Calculated properties

crystal; space group; expt.; functional; remark; energy of formation [eV per atom]
MgCu2-type Zn2Zr; -; formation enthalpy -148 kJ/mol (298 K); optB88-vdW; -; -0.29
Mn2BaP2; I4/mmm, no. 139; -; rVV10; -; -0.77
Rb2Si3Te5; C2/m, no. 12; -; r²SCAN+SOC; doubtful: it includes the strain energy of another functional's geometry; -0.33
ordered Mg0.5Zn0.5TlF3; Fm-3m, no. 225; -; HSE; -; -2.57
Hf4Ir5Zn; P4/mmm; -; r²SCAN; -; -0.89
Rb3Y3HfS8; R-3m; -; r²SCAN+rVV10; -; -2.11
Fe8Mg7LiGe8; P4mm, no. 99; -; r²SCAN; -; -0.16
FeSr2Ge2O7; P21212, no. 18; -; r²SCAN+U; -; -2.42
1T''-vanadium(IV) telluride; C2/m, no. 12; -; BEEF-vdW; doubtful: it includes the strain energy of another functional's geometry; -0.28
GaAlTa6P; P-6, no. 174; -; MS0; doubtful: it includes the strain energy of another functional's geometry; -0.36
Ta3As; Pm-3n; -; WC; -; -0.20
GaZnPO; Pmc21, no. 26; -; r²SCAN; -; -0.89
Ga2AgPt2; P-3m1, no. 164; -; rev-vdW-DF2; -; -0.37
Ga2SiS; I-42d, no. 122; -; GGA-PBEsol; -; -0.27
RhPtW6; P4/mmm, no. 123; -; MACE-MPA-0 (machine-learned potential); -; 0.05
BeNaAs; P4/nmm, no. 129; -; PET-OMat-S+D3(BJ) (machine-learned potential); -; -0.39
SnPb2SSe2; Imm2, no. 44; -; r²SCAN+SOC; doubtful: it includes the strain energy of another functional's geometry; -0.51
Al2ZrN2; R-3m; -; r²SCAN+D3(BJ); -; -1.17
Au3PdBa8; R-3m, no. 166; -; r²SCAN+rVV10; -; -0.49
Rb2CsSb2Br9; P-3m1, no. 164; -; r²SCAN+rVV10; -; -1.30
VLa2CaO6; R-3, no. 148; -; r²SCAN+U; -; -3.35
Al3N2As; P3m1, no. 156; -; TPSS; -; -0.76
ordered Ba0.5Ca0.5AuAs0.25P0.75; Cm, no. 8; -; HSE; -; -0.97
Ag2Pd5Se; I4mm, no. 107; -; vdW-DF-C09; -; -0.05